According to rVV10, a freestanding sheet of Zr2HfS3Se3 [R3] (1 monolayer) has a surface electron affinity of 5.22 eV.
According to r2SCAN+rVV10, a (110)-oriented InHg2AgS4 surface [I-42m] (terminated by a half-occupied layer of Hg2S2 over AgInS2, from the bulk band edges) has a surface electron affinity of 5.75 eV.
According to r²SCAN, a (110)-oriented ordered GaAs0.875P0.125 surface [F-43m] (terminated by Ga4As4 over Ga4As3P, from the bulk band edges) has a surface electron affinity of 4.04 eV.
At the r²SCAN level, a (0001)-oriented ThNaKF6 surface [P-3] (terminated by K over 3 F, from the bulk band edges) shows a surface electron affinity of 0.25 eV.
At the HSE06 level, the (11-20) surface of MgPb4S2Se3 [R3m] (6.2 Å film) (remark: doubtful: the cells may differ in a second way, such as a distortion that only some of them made, so their differences needn't come from the stated change) shows a surface electron affinity of 3.84 eV.
According to HLE16, the (100) surface of In2Ga3As3Sb2 [Imm2] (4.2 Å film) has a surface electron affinity of 4.46 eV.
At the HSE06 level, a (121)-oriented SnCa2S4 surface [Pnma] (terminated by S over 2 S, from the bulk band edges) shows a surface electron affinity of 3.45 eV.
At the HSE06 level, a (111)-oriented C9H9ClCuN5 surface [P-1] (terminated by H over CHCl, from the bulk band edges) shows a surface electron affinity of 2.85 eV.
At the HSE06 level, the (100) surface of SbAsTe3 [C2/m] (ending in Te over AsTe, from the bulk band edges) shows a surface electron affinity of 4.32 eV.
According to HSE06, a (110)-oriented magnesium metaphosphate surface [C2/c] (terminated by O over MgO, from the bulk band edges) has a surface electron affinity of 0.84 eV.
At the r2SCAN+rVV10 level, a (101)-oriented C3H12NNaO8P2 surface [P-1] (terminated by 2 H (out of H2O) over O, Na, H2O, H, O (out of H2O) and H, from the bulk band edges) shows a surface electron affinity of 0.41 eV.
According to HSE12, a (010)-oriented Ga2AlLi3O6 surface [Cm] (4.6 Å thick layer) has a surface electron affinity of 3.10 eV.
According to HSE06, a (001)-oriented YbCsI3 surface [Pnma] (8.3 Å thick layer) (remark: 4f levels left out) has a surface electron affinity of 1.85 eV.
According to HSE06, a (101)-oriented La2LiHO3 surface [Immm] (terminated by a half-occupied layer of LiO over O, from the bulk band edges) has a surface electron affinity of 1.62 eV.
At the LDA level, the (100) surface of RbCaSb [P4/nmm] (16.0 Å film) shows a surface electron affinity of 1.99 eV.
At the HSE06 level, a (100)-oriented ordered Ba0.5Sr0.5Nb2O6 surface [P4/mmm] (terminated by a half-occupied layer of O over SrNb2O2, from the bulk band edges) shows a surface electron affinity of 5.32 eV.
According to HSE06, a (100)-oriented InTlSe surface [C2/m] (10.8 Å thick layer) has a surface electron affinity of 3.18 eV.
According to r2SCAN+rVV10, the (001) surface of MnAl2Te4 [I-42m] (ending in half a plane of Mn over 2 Te, from the bulk band edges) has a surface electron affinity of 4.51 eV.
According to r2SCAN+rVV10, a (110)-oriented BeZnTe2 surface [I-42d] (terminated by Te over ZnBe, from the bulk band edges) has a surface electron affinity of 3.11 eV.
At the PBEsol level, the (100) surface of Ba2CuGe2O7 [P-421m] (4.2 Å film) shows a surface electron affinity of 3.86 eV.
According to HSE06, the (22-1) surface of YAg(CO3)2 [C2/c] (ending in O over O and 2 O, from the bulk band edges) has a surface electron affinity of 2.64 eV.
According to HSE06, a (110)-oriented aluminium trichloride surface [C2/m] (terminated by Cl over Cl and Al, from the bulk band edges) has a surface electron affinity of 3.04 eV.
According to r²SCAN, the (0001) surface of AlRhO3 [P63/mmc] (ending in half a plane of AlO over O, from the bulk band edges) has a surface electron affinity of 3.82 eV.
According to rev-vdW-DF2, a (100)-cut slab of CaK2Br4 (about 12 Å thick, orientation given in the ordered crystal's axes, with chlorine in place of the outermost bromine) has an electron affinity of 1.98 eV.
According to r²SCAN, a (132)-oriented AlGa2N3 surface [Imm2] (terminated by AlGa2N3 over AlGa2N3, from the bulk band edges) has a surface electron affinity of 3.21 eV.
According to HSE06, the (010) surface of Sc2Se3 [Fddd] (ending in Sc2Se3 over Sc2Se3, from the bulk band edges) has a surface electron affinity of 4.26 eV.
According to r²SCAN, the (10-10) surface of CsInBr3 [R-3] (9.4 Å film) has a surface electron affinity of 3.85 eV.
At the r²SCAN level, a (110)-oriented Al2MgSiN4 surface [I-42m] (terminated by MgSiN2 over N, from the bulk band edges) shows a surface electron affinity of 1.90 eV.
According to HSEsol, a (001)-oriented ordered Mg0.5Zn0.5O surface [I41/amd] (4.3 Å thick layer) has a surface electron affinity of 2.81 eV.
According to HSE06, the (10-1) surface of Ba2InSn [P21/m] (ending in 2 Ba over InSn, from the bulk band edges) has a surface electron affinity of 2.02 eV.
At the r²SCAN level, a (010)-oriented dialuminum triselenide surface [Cc] (terminated by AlSe3 over Al, from the bulk band edges) shows a surface electron affinity of 3.99 eV.
At the HSE06 level, a (0001)-oriented 6H-perovskite Ru2NiBa3O9 surface (terminated by a half-occupied layer of Ni over BaO3, from the bulk band edges) shows a surface electron affinity of 2.97 eV.